When Sc$_2$Hf in P-6m2, no. 187 is calculated with r2SCAN, the total spin moment is 0.00 μB per formula unit.

When Rb$_3$MoSe$_4$ in I-43m, no. 217 is calculated with TM (remark: another spin order may be lower), the total spin moment is 1.00 μB per formula unit.

We ran PBEsol+SOC on URhSn$_5$ in P4/mmm, no. 123 (remark: another spin order may be lower) and found that its total spin moment is 1.84 μB per formula unit.

When KPdIrO$_6$ in P312, no. 149 is calculated with r2SCAN, the total spin moment is 2.00 μB per formula unit.

We ran r2SCAN on BaIn$_2$ in Imma, no. 74 and found that its total spin moment is 0.00 μB per formula unit.

When TmFeO3 in Pnma is calculated with r2SCAN (remark: in its own antiferromagnetic order; 4f moments left out), the total spin moment is 0.00 μB per formula unit.

We ran r2SCAN+rVV10 on TbScS3 in Pnma (remark: 4f moments left out) and found that its total spin moment is 0.00 μB per formula unit.

When Ba$_2$BiSbO$_6$ in R-3, no. 148 is calculated with HSE06, the total spin moment is 0.00 μB per formula unit.